Calculated properties

lanthanum rhodium platinum arsenide LaRhPtAs2 (P4/nmm, No. 129) by r²SCAN -> Rh-projected spin moment magnitude from a calculation with spin-orbit coupling 0.41 Bohr magnetons
ZrOTe (P4/nmm, No. 129) by r2SCAN+rVV10 -> effective mass of holes in the a–b plane 0.33 m_0, effective mass of holes in the c direction 1.4 m_0
AlSeH (P1) by BEEF-vdW -> calculated band gap E_g 2.08 eV
Sc2S2ICl (Pmm2) by r2SCAN+rVV10 shifted to the HSE06 gap -> refractive index extrapolated to infinite wavelength 2.33, clamped-ion dielectric permittivity ε(∞) 5.43, refractive index at 589 nm 2.51, Δn (long-wavelength limit) 0.142, Δn at 589 nm 0.218, photon energy hν at the 1 per micron onset of direct absorption 2.80 eV
intermetallic YCo (R-3m, No. 166) by r2SCAN+rVV10 -> EFG tensor eigenvalue V_zz for Y -0.41 ×10²¹ V/m², asymmetry parameter η of the Y EFG tensor 0.00, EFG tensor eigenvalue V_zz for Co 4.37 ×10²¹ V/m², asymmetry parameter η of the Co EFG tensor 0.00, Co NQCC (absolute value) 44.4 MHz, highest ν_NQR(Co) 9.50 MHz
strontium palladium iridium oxide Sr2PdIrO6 (C2/m, No. 12) by r²SCAN -> mean vibrational wavenumber of the Sr sublattice 135 1/cm, mean vibrational wavenumber of the Pd sublattice 196 1/cm, mean vibrational wavenumber of the Ir sublattice 193 1/cm, mean vibrational wavenumber of the O sublattice 424 1/cm
lithium strontium arsenide LiSrAs (Pnma, No. 62) by HSE06 + spin-orbit coupling -> undoped electrical conductivity over relaxation time along the a axis at 900 K 0.00016 ×10¹⁸ per Ω m s, ratio of b-axis electrical conductivity to relaxation time at 900 K without doping 0.00025 ×10¹⁸ per Ω m s, σ_cc/τ at zero doping and T = 900 K 0.00015 ×10¹⁸ per Ω m s
RbYSi2O6 (C2/c) by r²SCAN -> effective mass of holes in the c direction 3.9 m_0, b-axis hole mass m_h,b 9.3 m_0, hole effective mass perpendicular to the bc plane 15 m_0
CdSiN2 (I-42d, No. 122), -2.25% biaxial strain in the (001) plane, other dimensions held by PBE0 -> calculated band gap E_g 4.01 eV
Zn2TeSe (Cm, No. 8), point defect Al(Zn), site 2a at 0 0 0, in the growth that favours it most by r2SCAN+rVV10 with HSE06 band edges -> midgap formation energy 0.18 eV
Ca2Y2AgAuSe2Te4 (Amm2, No. 38), on the lattice of Sr2Y2AgAuSe2Te4 by DD-r2SCANH+SOC -> calculated band gap E_g 1.70 eV
Zr5Ti5Sn6 (Amm2) by r²SCAN -> worst-axis resistivity scaling figure of merit ρ_0 × λ 38.0 ×10⁻¹⁶ Ω m²
Sc2O2S (P63/mmc), Sc vacancy by r2SCAN with HSE06 band edges -> unpaired electron number in the q = +1 state 0.00, unpaired electron number in the q = -2 state 1, unpaired electron number in the q = -3 state 0.00
intermetallic BaSrAgBi (F-43m, No. 216), +3% biaxial strain in the (111) plane by HISS -> volume 36.8 Å³/atom
intermetallic Sr5Pd4 (C2/m, No. 12) by r²SCAN -> mean net atomic charge of Sr from Bader analysis 1.23 e, mean net atomic charge of Pd from Bader analysis -1.54 e
scheelite-type KTcO4, +1.6% biaxial strain in the (001) plane, other dimensions held by rSCAN -> strain-induced change in total energy 0.855 meV atom⁻¹, average in-plane stress (tensile positive) 0.848 GPa
BiSeI (Pnma, No. 62) by r2SCAN and r2SCAN+rVV10 -> clamped-ion dielectric permittivity ε(∞) 9.25, ε_ion 25.6, index of refraction 3.04, Δn 0.633, below-gap reflectance 0.255, clamped-ion polarisability 17.3 Å³ per formula unit
β-MnS (F-43m) by r2SCAN+D4 -> TO phonon wavenumber at the Brillouin zone centre 292 1/cm
bismuth gallium sulfide Bi2Ga4S9 (P21/m, No. 11) by DD-RSH-CAM with spin-orbit coupling -> calculated band gap E_g 2.26 eV
Th4TiGe4MoN14 (P1), (110) surface by r²SCAN -> surface formation energy 1.62 J/m²
intermetallic ScCu4Al (F-43m, No. 216) by r²SCAN -> G 66.8 GPa, modulus of elasticity in tension 172 GPa, negative ratio of transverse to axial strain 0.29, volumetric mass density 6.62 g/cc, bulk modulus B 135 GPa, Ranganathan–Ostoja-Starzewski anisotropy index 0.24
rubidium strontium copper chloride Rb3SrCu2Cl9 (P-3m1, No. 164) by r2SCAN+rVV10 -> effective mass of holes in the a–b plane 2.0 m_0, effective mass of holes in the c direction 6.1 m_0
glassy LaSiON (36.2 at.% La, 4.9 at.% Si, 48.3 at.% O and 10.6 at.% N) by r2SCAN+rVV10 (remark: a learned potential made the glass) -> specific mass 5.94 g/cc
ZrNi3Ge2Si2 (Pm, No. 6), point defect V(Ge) (q = 0) (6-fold site), 32-atom cell by HSE -> DOS within ~0.4 eV of E_F 0.324 states/eV per atom
barium manganese rhodium oxide BaMnRhO6 (P312, No. 149) by r²SCAN -> Curie transition temperature 303 K
Sr2RhH5 (I4mm) by r2SCAN shifted to the HSE06 gap -> calculated offset of the absorption onset above the band gap 0.17 eV, photon energy hν at the 10 per micron onset of direct absorption 1.42 eV, direct optical absorption coefficient α at λ = 589 nm 13 per μm, ideal solar conversion efficiency of a 0.5 micron thick PV cell without phonon-assisted absorption 27.2 %
YLu2F3Br6 (C2/m, No. 12), +0.5% uniaxial strain along [001] by HSE06+D3(BJ) (remark: without LO-TO splitting) -> highest Γ-point phonon frequency 522 1/cm
MgSbS2I (C2/m) by HSE -> calculated band gap E_g 2.01 eV
Rb2LaUTe4 (P2/m) by r2SCAN+rVV10 shifted to the HSE06 gap -> calculated offset of the absorption onset above the band gap 0.05 eV, photon energy hν at the 10 per micron onset of direct absorption 3.43 eV, direct optical absorption coefficient α at λ = 589 nm 3.3 per μm, ideal solar conversion efficiency of a 0.5 micron thick PV cell without phonon-assisted absorption 30.0 %
AlB2-type CrB2 by r²SCAN -> imaginary part of the interband dielectric function at 0.5 eV 25, imaginary part of the interband dielectric function at 0.75 eV 32, imaginary part of the interband dielectric function at 1 eV 30, imaginary part of the interband dielectric function at 1.25 eV 27, imaginary part of the interband dielectric function at 1.5 eV 24, imaginary part of the interband dielectric function at 2 eV 23
Be4ON2 (R3m, No. 160), (10-11) slab by r2SCAN+rVV10 -> surface formation energy 1.81 J/m²
barium platinum zinc silicide BaPtZn2Si (I4mm, No. 107) by MS0 -> heat of formation -0.42 eV atom⁻¹